isotropic Eliashberg theory in PBEsol run on Ba4Hg2P (P4/mmm) finished: superconducting transition temperature from isotropic Eliashberg theory = 1.1 K
DFT-PBEsol run on NbPtLi₂O₂ (P6̄m2, #187) finished: enthalpy of formation = -1.80 eV/atom
r2SCAN+U+rVV10 run on Cs2MnCl6 (Fm-3m) finished: calculated Eg^dir = 1.27 eV
GW (G₀W₀@PBE) run on ordered AlP₀.₅As₀.₅ (P3m1, #156), +1.2% biaxial strain in the (11-20) plane finished: calculated lowest direct band-gap energy E_dir = 2.585 eV
DFT-HSE06 run on barium hydride iodide (P4/nmm, #129) finished: calculated Eg^dir = 3.66 eV
DFT-r2SCAN run on FeNi₂LiO₄ (I4/mmm, #139) finished: ρ = 5.74 g/cm³, energy above the convex hull of competing phases = 2 meV/atom, atomisation energy per atom = 4.90 eV/atom
DFT-PBE run on U3Pt3Sb4 (I-43d) finished: max. atomic moment = 1.96 μ_B, saturation magnetization = 0.30 T, Fermi-level spin polarization magnitude = 100 %, energy by which FM order is favored over the best competing order = 15 meV per magnetic atom
r2SCAN+rVV10 run on PtBa₂Po₆ (Fm3̄m, #225) finished: enthalpy of formation = -0.77 eV/atom
r2SCAN+rVV10 run on InCsPo₂ (I4/mcm, #140) finished: net magnetic moment μ = 0.00 μ_B/atom
Boltzmann equation in PET-MAD, on a structure that the potential relaxed and DFT didn't run on Zn₂As₂Te (P222₁, #17), temperature: 300, grain: 50 finished: κC/(κP + κC) at 300 K (phonon BTE, ML potential) = 2 %, τ_4ph⁻¹/τ_tot⁻¹ for heat-carrying phonons at T = 300 K (machine-learned potential, Boltzmann equation) = 8 %, phonon MFP at 50% of cumulative κL at 300 K from the Boltzmann transport equation with an MLIP = 101.5 nm, κl,avg (grain size 50 nm, 300 K, MLIP-BTE) = 2.12 W/m·K
HSE06@PBE run on zinc-blende ZnS (F4̄3m, #216), +2% biaxial strain in the (001) plane, other dimensions held finished: calculated band-gap energy = 3.14 eV [expt.: unstrained ZnS (sphalerite, F-43m): band gap 3.6 eV]
DFT-HSE06 run on YLuO₃ (Cm, #8) finished: calculated band-gap energy = 5.59 eV
DFT-PBEsol run on CuMgO₂ (P4̄m2, #115) finished: bulk modulus B0 = 124 GPa
HSE06+D3 run on PdSiS₃ (Pmma, #51) finished: average volume per atom = 19.7 Å³ per atom
DFT-PBE run on InAlN2 (Pmc21) finished: calculated lowest direct band-gap energy E_dir = 1.534 eV [expt.: Al0.5In0.5N (alloy, wurtzite, P63mc): optical gap 2.56 eV (film, sputtered on sapphire, degenerate n-type 10^20-10^21 cm-3, Burstein-Moss shifted)]
r2SCAN+rVV10 run on barium zirconium selenide (P1̄, #2) finished: calculated Eg^dir = 2.13 eV